DFT results

When Cu2MnSiO4 (I-42m) is calculated with r2SCAN+U, the heat of formation is -1.81 eV atom⁻¹.

When CrP2S6 (R3) is calculated with r2SCAN+rVV10, the average volume per atom is 20.7 A^3/atom.